Nb2Mo4Co3Ru3 (Pmm2, No. 25) (1 + 1 superlattice) was studied in DFT (r2SCAN), where its DOS near EF (about ±0.4 eV) equals 1.022 states/eV per atom.
CoNiInSb (Pmn2_1, No. 31) was studied in LAK, where its DOS near EF (about ±0.4 eV) equals 0.602 states/eV per atom.
Within AM05, La2PdCuGe2 (P-6m2, No. 187) is found to have a DOS near EF (about ±0.4 eV) of 0.674 states/eV per atom.
A neutral copper vacancy defect (VCu) in Pd4CuIn (C2/m, No. 12) (36-atom cell) was studied in HISS, where its DOS near EF (about ±0.4 eV) equals 0.256 states/eV per atom.
Within MS-PBEl, NbV3Ni8 (Immm, No. 71) (+1% biaxial strain in the (001) plane) is found to have a DOS near EF (about ±0.4 eV) of 0.639 states/eV per atom, a total energy per atom referenced to zero strain of 3.577 meV atom⁻¹ and an average of the two in-plane principal stresses (tension taken as positive) of 4.379 GPa.
Within SG4, a neutral aluminum interstitial (Al_i) in NbPd5Al (P4/mmm, No. 123) (28-atom cell) is found to have a DOS near EF (about ±0.4 eV) of 0.628 states/eV per atom.
A neutral germanium interstitial (Ge_i) in Zn3In2Ge3N8 (Cmm2, No. 35) (32-atom cell) was studied in DFT (PBEsol), where its DOS near EF (about ±0.4 eV) equals 0.134 states/eV per atom.
Substitutional tantalum on the niobium site (TaNb) in ZrNbMn2 (Fm-3m, No. 225) (1 in 8) was studied in BEEF-vdW, where its DOS near EF (about ±0.4 eV) equals 0.883 states/eV per atom, its degree of spin polarisation around EF equals -24.13 % and its maximum local spin moment equals 0.380 Bohr magnetons.
A neutral N interstitial in Y3Sc3IrTe2 (P31m) (27-atom cell) was studied in MS0, where its DOS near EF (about ±0.4 eV) equals 0.749 states/eV per atom.
Neutral antisite copper on the zinc sublattice (CuZn) (10-fold site) in Cu4Zn8Sn (C2/m, No. 12) (26-atom cell) was studied in r²SCAN+D3(BJ), where its DOS near EF (about ±0.4 eV) equals 0.282 states/eV per atom.
Within hybrid DFT (HSE06), CoFe3PdNi (Pm, No. 6) is found to have a DOS near EF (about ±0.4 eV) of 0.407 states/eV per atom, a degree of spin polarisation around EF of -55.06 % and a maximum local spin moment of 3.277 Bohr magnetons.
Within BEEF-vdW, Ag3SbO4 (C2/c, No. 15) (on the lattice of Ag3AsO4) is found to have a DOS near EF (about ±0.4 eV) of 0.245 states/eV per atom.
Within DFT (r2SCAN), substitutional lithium on the hafnium site (LiHf) (4-fold site) in Hf3Ge2 (P4/mbm, No. 127) (1 in 18) is found to have a DOS near EF (about ±0.4 eV) of 0.532 states/eV per atom.
TaNb2Si6 (P1, No. 1) was studied in hybrid DFT (HSE06), where its DOS near EF (about ±0.4 eV) equals 0.255 states/eV per atom.
hexagonal Pd2Ge (P-62m) was studied in rev-vdW-DF2, where its DOS near EF (about ±0.4 eV) equals 0.258 states/eV per atom.
Within DFT (LDA), Ta2RuCo (P4/mmm) (at 12 GPa) is found to have a DOS near EF (about ±0.4 eV) of 1.067 states/eV per atom and a maximum local spin moment of 0.682 Bohr magnetons.
Substitutional scandium on the titanium site (ScTi) in Ti3Sn (Pm-3m, No. 221) (8.33% Sc) was studied in DFT (PBEsol), where its DOS near EF (about ±0.4 eV) equals 1.446 states/eV per atom.
MnFe6Ga6 (Immm, No. 71) was studied in DFT (PBEsol), where its DOS near EF (about ±0.4 eV) equals 0.537 states/eV per atom, its degree of spin polarisation around EF equals -34.07 % and its maximum local spin moment equals 3.445 Bohr magnetons.
ordered Hf0.25Zr0.75IrNi (Cm, No. 8) was studied in r²SCAN-L, where its DOS near EF (about ±0.4 eV) equals 0.752 states/eV per atom.
TaW3SSe7 (Cm, No. 8) was studied in GFN1-xTB (tight binding) (remark: doubtful: the cell's symmetry or starting geometry may have kept it from a lower structure), where its DOS near EF (about ±0.4 eV) equals 0.349 states/eV per atom.
Ca2AgSbS4 (Imma, No. 74) (Imma order with 62% unlike pairs) was studied in WC, where its DOS near EF (about ±0.4 eV) equals 0.327 states/eV per atom.
Pt5CoCu4Bi2 (Cm, No. 8) was studied in DFT (LDA), where its DOS near EF (about ±0.4 eV) equals 0.649 states/eV per atom, its degree of spin polarisation around EF equals -37.96 % and its maximum local spin moment equals 1.604 Bohr magnetons.
A neutral Rh-on-B antisite in RhB (P63/mmc) (32-atom cell) was studied in DFT (PBEsol), where its DOS near EF (about ±0.4 eV) equals 0.335 states/eV per atom.
Nb4GaC3 (P6_3/mmc, No. 194) was studied in LDA+SOC, where its DOS near EF (about ±0.4 eV) equals 0.302 states/eV per atom.
La3Cu2O7 (I4/mmm) was studied in mBEEF, where its DOS near EF (about ±0.4 eV) equals 0.201 states/eV per atom.
Ir2Rh2Cu (Cm, No. 8) was studied in DFT (LDA), where its DOS near EF (about ±0.4 eV) equals 1.017 states/eV per atom.
A neutral H interstitial in Zr6RhAl2 (P-62m) (27-atom cell) was studied in vdW-DF, where its DOS near EF (about ±0.4 eV) equals 0.976 states/eV per atom.
Within DFT (r2SCAN), Ag2InNiF8 (P2/m, No. 10) is found to have a DOS near EF (about ±0.4 eV) of 0.287 states/eV per atom, a degree of spin polarisation around EF of 55.11 % and a maximum local spin moment of 1.565 Bohr magnetons.
V8NiPd (Cmmm) was studied in DFT (PBEsol), where its DOS near EF (about ±0.4 eV) equals 1.288 states/eV per atom, its arithmetic mean of the Voigt and Reuss shear moduli equals 34.19 GPa, its polycrystalline Young's modulus (Hill) equals 97.20 GPa, its Γ-point frequency of the computational cell's topmost phonon branch equals 311.2 cm-1, its isotropic Poisson ratio (VRH) equals 0.421 and its longitudinal wave velocity of the polycrystalline aggregate equals 5.847 km/s.
Ti4InSiC2 (P-6m2, No. 187) was studied in DFT (LDA), where its DOS near EF (about ±0.4 eV) equals 0.400 states/eV per atom.
V3Hf2Ta3C8 (P2/m, No. 10) was studied in DFT (r2SCAN), where its DOS near EF (about ±0.4 eV) equals 0.392 states/eV per atom, its arithmetic mean of the Voigt and Reuss shear moduli equals 218.2 GPa, its polycrystalline Young's modulus (Hill) equals 527.0 GPa, its isotropic Poisson ratio (VRH) equals 0.208, its longitudinal wave velocity of the polycrystalline aggregate equals 7.259 km/s and its transverse sound velocity vt of the polycrystalline aggregate equals 4.409 km/s.
Ga3Al3N5P (Pmm2, No. 25) was studied in DFT (LDA), where its DOS near EF (about ±0.4 eV) equals 0.042 states/eV per atom.